Si-doped In₂O₃ glass (24 cation % Si) was studied in r2SCAN+rVV10 (remark: a learned potential made the glass), where its density equals 5.86 g/cm^3.
Pb₄CdTe₅ (lead cadmium telluride) (I4/m, #87) was studied in PET-OMat-S (machine-learned potential) (remark: without LO-TO splitting), where its highest-frequency Γ mode without LO–TO splitting equals 101 cm-1.
Within hybrid DFT (HSE06), the (01-12) surface of 21R-SiC (R3m) (ending in C over Si and C, from the bulk band edges) is found to have a surface electron affinity χ of 3.72 eV. Experiment gives SiC (4H, P63mc) a surface electron affinity of 3.2 eV.
C₁₈H₁₆O₂ (P2₁/c, #14) was studied in r2SCAN+rVV10, where its mean atoms-in-molecules (AIM) basin volume for C equals 9.4 Å³, its mean atoms-in-molecules (AIM) basin volume for H equals 6.3 Å³ and its mean atoms-in-molecules (AIM) basin volume for O equals 19.0 Å³.